## Ta4CN [P312]
r2SCAN+rVV10 results
mean atomic volume: 13 Å³/atom

## Cs2AgHCl6 [P42/mnm]
r2SCAN+rVV10 results
mean atomic volume: 28 Å³/atom